{"compound": "CaMnCr4Se8", "space_group": "F-43m", "system": "+1% uniaxial strain along [111]", "method": "PBEsol+DMFT", "largest long-lived d-shell local moment in the paramagnetic state [μ_B]": 4.797, "largest unscreened (instantaneous) d-shell local moment [μ_B]": 4.820}
{"compound": "Na2Au2Si", "space_group": "C2/c", "method": "DFT-r2SCAN", "ε′(633 nm)": -5.3, "Im(ε) at 633 nm": 12}
{"compound": "Sr2NpVO6", "space_group": "P21/c", "method": "r2SCAN+U", "Np local moment [μ_B]": 1.89, "V local moment [μ_B]": 1.46}
{"compound": "B2 CoGa", "space_group": "Pm-3m", "system": "+4.5% shear strain between [001] and [110]", "method": "DFT-PBEsol", "lowest ω_opt(Γ) (< 0 if imaginary) [cm-1]": 215.9}
{"compound": "P63/mmc NbSe2(0001) grown on F-43m HfPdSn(110)", "method": "r2SCAN+rVV10", "minimum interfacial distance [angstrom]": 2.48, "interface dipole (ID) [eV]": 1.56}
{"compound": "CaSnSb2", "space_group": "I4/mcm", "method": "DFT-HSE06", "theoretical bandgap [eV]": 0.00}
{"compound": "HfNb2Mo3", "space_group": "P4/mmm", "method": "DFT-PBEsol", "basal-plane ρλ [10⁻¹⁶ Ω m²]": 5.745, "ρλ along the c-axis [10⁻¹⁶ Ω m²]": 7.947, "polycrystalline Poisson's ratio ν (Hill average)": 0.369, "vL (polycrystal) [km s⁻¹]": 5.152, "transverse sound velocity vt of the polycrystalline aggregate [km s⁻¹]": 2.349, "Debye temperature (elastic) [K]": 308.2}
{"compound": "LiNiSn", "space_group": "Pnma", "method": "DFT-r2SCAN", "enthalpy of formation [eV/atom]": -0.29}
{"compound": "CrW2Te2Se4", "space_group": "Pc", "method": "r2SCAN+rVV10", "F_vib including zero-point energy at 50 K [meV/atom]": 31, "F_vib including zero-point energy at 100 K [meV/atom]": 27, "F_vib including zero-point energy at 298 K [meV/atom]": -21, "F_vib including zero-point energy at 600 K [meV/atom]": -155, "F_vib including zero-point energy at 1000 K [meV/atom]": -392}
{"compound": "NiAu3In2", "space_group": "P-3m1", "method": "DFT-HSE06", "lowest ω_opt(Γ) (< 0 if imaginary) [cm-1]": 13.80}
{"compound": "CaCdAsH", "space_group": "P63mc", "method": "DFT-r2SCAN", "remark": "without LO-TO splitting", "top zone-centre optical mode [cm-1]": 1359}
{"compound": "NbTa2VC2", "space_group": "Pm", "method": "DFT-r2SCAN", "intrinsic resistivity at 300 K [μΩ-cm]": 22.2}
{"compound": "Ag2Te2Se", "space_group": "P-1", "method": "r2SCAN+rVV10", "density of states at the Fermi level [per eV per atom]": 0.17}
{"compound": "V5Se8", "space_group": "C2/m", "method": "DFT-r2SCAN", "net magnetization [Bohr magnetons per atom]": 0.69}
{"compound": "SrZn2MnF8", "space_group": "I-4", "method": "r2SCAN+U", "electron effective mass m* [m_0]": 0.51}
{"compound": "Cu3Mn2F12·12H2O", "space_group": "P-1", "method": "r2SCAN+U", "K/G": 2.27, "longitudinal elastic wave velocity (vl) [km s⁻¹]": 4.61, "shear wave velocity [km s⁻¹]": 2.43, "average sound velocity [km s⁻¹]": 2.72, "characteristic Debye temperature Θ [K]": 395, "theoretical minimum κL [W/mK]": 1.3}
{"compound": "amorphous ZnSnO3", "system": "Ga on Zn's site, mean over sites, Fermi level at the valence band's top, against α-Ga and hcp Zn", "method": "DFT-r2SCAN", "remark": "the same calculation in HSE06 failed its lab check; a learned potential made the glass", "formation energy in charge state +1 [eV]": -2.35}
{"compound": "Li6CoCl8", "space_group": "Fm-3m", "method": "r2SCAN+U and HSE06", "high-frequency dielectric constant": 2.91, "ionic dielectric constant ε_ion": 7.37, "refractive index": 1.71, "optical anisotropy Δn": 0.000, "sub-bandgap reflectance": 0.068, "electronic polarizability [Å³ per formula unit]": 24.8}
{"compound": "ZnN6O14", "space_group": "Fdd2", "method": "r2SCAN+rVV10", "cell volume per atom [Å3/atom]": 12.1}
{"compound": "La2Cu2O2TeSe", "space_group": "P4mm", "method": "DFT-r2SCAN", "absolute value of the nuclear quadrupole coupling constant of oxygen [MHz]": 0.299, "highest O NQR frequency [MHz]": 0.082, "main component Vzz of the EFG tensor at Te [×10²¹ V/m²]": 7.66, "quadrupole asymmetry parameter for tellurium": 0.00, "main component Vzz of the EFG tensor at Se [×10²¹ V/m²]": -3.28, "quadrupole asymmetry parameter for selenium": 0.00}
{"compound": "Pnma GeS(100) grown on P21/c Bi2O3(010)", "method": "r2SCAN+rVV10", "work of separation per unit area [J/m^2]": 0.41, "minimum interfacial distance [angstrom]": 1.94, "interface dipole (ID) [eV]": 1.41}
{"compound": "antiperovskite K3OI", "system": "vacancy on the oxygen sublattice, in the growth that favours it most", "method": "r2SCAN+rVV10 with HSE06 band edges", "remark": "further charges may be stable", "formation energy for EF in the middle of the band gap [eV]": 0.37}
{"compound": "CaCuGe2O6", "space_group": "C2/c", "method": "DFT-r2SCAN", "Cu 3d PDOS per atom integrated over occupied states": 9.2, "occupied Cu 3d band centre relative to the VBM [eV]": -2.35, "Ge 4s PDOS per atom integrated over occupied states": 0.5, "occupied Ge 4s band centre relative to the VBM [eV]": -8.76, "Ge 4p PDOS per atom integrated over occupied states": 1.0, "occupied Ge 4p band centre relative to the VBM [eV]": -5.73}
{"compound": "chalcopyrite BeSnAs2", "method": "the study of doping limits (r2SCAN, against HSE06's band edges)", "n-type doping limit below the conduction band minimum [eV]": 0.08, "p-type doping limit above the VBM [eV]": -0.36}